| Compound | Space group | Theory | Result |
|---|---|---|---|
| Mg3CdO4 | I4/mmm | r2SCAN meta-GGA | volume of the unit cell 167.4 Å³; number of formula units Z 2 |
| monoclinic Mo4N3 | C2/m | PET-MAD-S 1.6 (machine-learned potential) | volume of the unit cell 151.6 Å³; number of formula units Z 2 |
| orthorhombic BaIn2Te4 | Cccm | r2SCAN+rVV10 | volume of the unit cell (28 atoms) 1061 Å³ |
| orthorhombic Ni5Si | Cmmm | r2SCAN meta-GGA | volume of the unit cell (Z = 2) 125.4 Å³ |
| cubic LiNbRhGa | F-43m | MS-B86bl | volume of the unit cell 227.5 Å³; number of atoms in the cell 16; volume per atom 14.22 Å³ |
| orthorhombic PbZrSe3 | Pnma | r2SCAN meta-GGA | volume of the unit cell 561.0 Å³; number of formula units Z 4 |
| triclinic Ca4RuN4 | P-1 | Hartree-Fock | volume of the unit cell 293.8 Å³; number of atoms in the cell 18; volume per atom 16.32 Å³ |
| trigonal BaAlGeH | P3m1 | DFT (PBEsol) | volume of the unit cell (4 atoms) 82.57 Å³ |
| ScPb2SbO6 | Fm-3m | DFT (PBEsol) | volume of the unit cell (40 atoms) 526.6 Å³; volume per atom 13.16 Å³ |
| hexagonal TiTa4N6 | P6322 | r2SCAN meta-GGA | volume of the unit cell 237.8 Å³; number of atoms in the cell 22 |
| cubic Li2CdSi | Fm-3m | DFT (PBEsol) | volume of the unit cell 245.0 Å³; number of atoms in the cell 16; volume per atom 15.31 Å³ |
| rhombohedral CsLi2SbBr6 | R-3 | r2SCAN meta-GGA | volume of the unit cell (hexagonal axes, Z = 3) 1098 Å³ |
| monoclinic SrTi8Sn15O32 | Cm | r2SCANh | volume of the unit cell 1710 Å³; number of atoms in the cell 112; volume per atom 15.27 Å³ |
| orthorhombic NbMnSi | Pnma | r2SCAN meta-GGA | volume of the unit cell 169.6 Å³; number of atoms in the cell 12 |
| monoclinic CaMg3Ti4O12 | Pm | rigid-ion Morse (force field) | volume of the unit cell 208.4 Å³; number of formula units Z 1; volume per atom 10.42 Å³ |
| hcp iridium | P63/mmc | CHGNet 0.3.0 (machine-learned potential) | volume of the unit cell (2 atoms) 29.14 Å³; volume per atom 14.57 Å³ |
| orthorhombic CrTiHfN3 | Imm2 | DFT (PBE) | volume of the unit cell (12 atoms) 122.1 Å³; volume per atom 10.18 Å³ |
| triclinic SrIn(BF4)F2 | P1 | r2SCAN+rVV10 | volume of the unit cell 150.8 Å³; number of atoms in the cell 9; volume per atom 16.75 Å³ |
| monoclinic NaGaP | C2/m | r2SCAN+rVV10 | volume of the unit cell 785.5 Å³; number of formula units Z 12; volume per atom 21.82 Å³ |
| tetragonal Ba16AcCu7TaTe7O48 | P4/m | r2SCAN+U | volume of the unit cell (Z = 1) 1129 Å³ |
| hexagonal Zr2MoC | P63/mmc | r2SCAN meta-GGA | volume of the unit cell 131.0 Å³; number of formula units Z 2 |
| Na2Th2P3F | R3m | r2SCAN meta-GGA | volume of the unit cell (hexagonal axes) 600.2 Å³; number of formula units Z 3 |
| HfZrO4 | Pc | DFT (PBEsol) | volume of the unit cell (12 atoms) 133.4 Å³; volume per atom 11.12 Å³ |
| tetragonal NbAu6Zn | P4/mmm | r2SCAN meta-GGA | volume of the unit cell (Z = 1) 139.0 Å³; volume per atom 17.37 Å³ |
| monoclinic MnZnTe2 | Cm | MACE-MPA-0 (machine-learned potential) | volume of the unit cell 251.2 Å³; number of atoms in the cell 8 |
| orthorhombic ordered In0.6Al0.4N | Imm2 | MACE-MPA-0 (machine-learned potential) | volume of the unit cell (20 atoms) 270.8 Å³; volume per atom 13.54 Å³ |
| hexagonal zinc sulphide (ZnS) | P63mc | Stillinger-Weber (force field) | volume of the unit cell 789.7 Å³; number of formula units Z 20 |
| WGa31Sn8Sb16Te8 | Cm | r2SCAN+rVV10 | volume of the unit cell 3711 Å³; number of atoms in the cell 128 |
| rhombohedral Hf3C2 | R-3m | r2SCAN meta-GGA | volume of the unit cell (hexagonal axes) 223.5 Å³; number of formula units Z 3; volume per atom 14.90 Å³ |
| Cu2MnGeS2Te2 | Fmm2 | r2SCAN meta-GGA | volume of the unit cell (Z = 4) 735.4 Å³ |
| trigonal Hg2Zn2S3Se | P3m1 | Stillinger-Weber (force field) | volume of the unit cell (8 atoms) 186.1 Å³; volume per atom 23.26 Å³ |
| tetragonal Cd3S2Se | I-4m2 | DFT (PBEsol) | volume of the unit cell (Z = 2) 310.9 Å³ |